Computed values

1. orthorhombic Sc₂Co₂Al (No. 71): DFT-r2SCAN (remark: without LO-TO splitting) highest zone-center phonon frequency 356 cm-1
2. LaFeGe (P4/nmm): DFT-r2SCAN volume 20.6 Å³/atom
3. ScNiGa₂ contact to 6H-SiC(0001̄): DFT-r2SCAN interface energy 1.70 J/m²
4. trigonal SnSi₃ (No. 156), with the lattice vectors of GeSi₃: SevenNet-l3i5 (machine-learned potential) lowest optical phonon at the zone centre (negative if imaginary) 30.18 cm⁻¹
5. LaYO3 (P21/m): DFT-r2SCAN specific heat at 300 K 0.379 J/(g K)
6. Cd7ZnS7Se (R3m): DFT-HSE06 (remark: doubtful: it includes the strain energy of another functional's geometry) formation energy -0.76 eV/atom
7. hexagonal Ca₃Ag (No. 187): DFT (LDA) formation energy -0.07 eV/atom
8. hexagonal gallium(II) sulfide, holes: HSE06 + spin-orbit coupling Seebeck coefficient at 300 K (doping 1e+18 per cm³) 497 μV/K, Seebeck coefficient at 300 K (doping 1e+19 per cm³) 301 μV/K, Seebeck coefficient at 300 K (doping 1e+20 per cm³) 123 μV/K
9. tetragonal Ba₃Sc₂O₅Se (No. 123): DFT-r2SCAN distance to the next valence band 0.00 eV
10. film of V(110) [Im3̄m] on BaNiF₆(112̄0) [R3̄m]: r²SCAN+rVV10 (remark: this method failed a lab check: work of separation) work of separation 4.33 J/m²
11. rhombohedral CsRb₂Ag₃Bi₂ (No. 166): PET-MAD-S 1.6 (machine-learned potential) formation energy -0.34 eV/atom
12. orthorhombic Fe₁₃Zn₃ (No. 38): r²SCAN + spin-orbit coupling spin magnetisation 2.06 T
13. TaNbMnFe (F-43m): DFT-r2SCAN plasma frequency 4.08 eV, rms Fermi velocity 4.16 ×10⁵ m/s, resistivity times mean free path 13.4 ×10⁻¹⁶ Ω m²
14. hexagonal Y₆FeGe₂ (No. 189): DFT-r2SCAN net magnetic moment 0.11 μB/atom
15. trigonal Ba₃Zr₂SnO₉ (No. 164): DFT-HSE06 calculated smallest direct gap 5.707 eV
16. rhombohedral BaSrTeS (No. 160): r²SCAN+rVV10 and r²SCAN strongest Raman line 147 cm-1, strongest Raman line percent of area 57, strongest Raman line efficiency 130 ×10⁻⁹ per cm per sr, total Raman efficiency 230 ×10⁻⁹ per cm per sr, mean electronic permittivity 5.01
17. Cs2Zn3GeAs4 (C222): r²SCAN+rVV10 quadrupole coupling size (Ge) 11.9 MHz, highest NQR line (Ge) 1.98 MHz, field gradient Vzz (As) 15.0 ×10²¹ V/m², field gradient's asymmetry (As) 0.06, quadrupole coupling size (As) 113 MHz, highest NQR line (As) 56.4 MHz
18. monoclinic MoNiB₂ (No. 11), (010) face, 6.0 Å thick: r²SCAN+rVV10 density of states within about 0.2 eV of the Fermi level 0.454 states/eV per atom
19. monoclinic indium monoselenide (No. 12), P atom occupying a Se lattice site: DD-RSH-CAM transition level above valence band (+1/-1) 0.40 eV, transition level below conduction band (+1/-1) 1.27 eV
20. chalcopyrite cadmium tin phosphide (No. 122): DFT-PBEsol lowest optical phonon at the zone centre (negative if imaginary) 56.16 cm⁻¹, mean lattice thermal conductivity at 300 K 17.29 W/(m K), lattice thermal conductivity across the c axis at 300 K 17.18 W/(m K), lattice thermal conductivity along the c axis at 300 K 17.53 W/(m K), mean lattice thermal conductivity at 300 K with a single isotope of each element 18.22 W/(m K); vs measured: thermal conductivity = 14 W/(m K) (chalcopyrite, 300 K)
21. CaPd4In6 (I-42m): DFT-r2SCAN permittivity at 633 nm (ε1) 0.98, permittivity at 633 nm (ε2) 20
22. rhombohedral Cs₄SnBr₆ (No. 167): r²SCAN+rVV10 rms displacement at 298 K (Cs, c) 0.174 Å, rms displacement at 298 K (Cs, perpendicular to c) 0.190 Å, rms displacement at 298 K (Sn, c) 0.139 Å, rms displacement at 298 K (Sn, perpendicular to c) 0.148 Å, rms displacement at 298 K (Br, c) 0.178 Å, rms displacement at 298 K (Br, perpendicular to c) 0.183 Å
23. Na3BP2 (P21/c), P vacancy, site 4e at 0.45 0.06 0.73: r²SCAN with HSE06 band edges (remark: further charges may be stable) emission width at 300 K (hole capture at charge 0) 0.42 eV
24. monoclinic Fr₂Tl₃Br₅ (No. 12): r²SCAN+rVV10 electron density of states mass 1.6 m_e, effective density of conduction states at 300 K 5.1e+19 per cm³, distance to the next conduction band 0.34 eV, hole mass 2.5 m_e, hole density of states mass 4.9 m_e, effective density of valence states at 300 K 2.7e+20 per cm³
25. orthorhombic Cu₄In₃Sn (No. 25): DFT-r2SCAN calculated band gap with spin-orbit coupling 0.00 eV
26. trigonal CdMn₂Br₆ (No. 162): r²SCAN+U+rVV10 layer net moment 10 μB per formula unit, layer thickness between outermost nuclei 3.07 Å, layer strain when freed 0.0 %, layer spacing in the crystal 6.26 Å, shortest contact between layers 3.85 Å
27. Na2CoHfF8 (Cmmm): r²SCAN+U shifted to the HSE06 gap refractive index at long wavelengths 1.44, electronic permittivity 2.08, refractive index at 589 nm 1.45, birefringence at long wavelengths 0.035, birefringence at 589 nm 0.037, Abbe number 79
28. tetragonal Ti₂VMo₅ (No. 139): DFT-r2SCAN resistivity times mean free path along worst axis 5.68 ×10⁻¹⁶ Ω m²
29. orthorhombic NbFeB₃ (No. 63): r²SCAN + spin-orbit coupling orbital moments (spins along c, Fe) 0.028 μB
30. hexagonal Y₃CuZn₃Si₂ (No. 189): DFT-PBEsol formation energy -0.62 eV/atom
31. FeRu2(CO)6Cl6·3H2O (P-1): r²SCAN+U+rVV10 energy above hull 25 meV/atom, density 2.48 g/cm³
32. TaNbPt8 (Cmmm): optB88-vdW (remark: doubtful: the average over energy may be far from the value at the Fermi level itself, and can even change the other way) density of states within about 0.2 eV of the Fermi level 1.228 states/eV per atom